Calculated properties

orthorhombic SrAg2TeSe4 in Imma, No. 74; r2SCAN+rVV10; E_hull 110 meV atom⁻¹; cohesive energy (E_coh) 3.26 eV/atom; electronic DOS g(E_F) 0.21 per eV per atom; γ_band 3.84 mJ/(mol K²); theoretical density 6.30 g/cm^3; heat of formation with spin-orbit effects included -0.553 eV/atom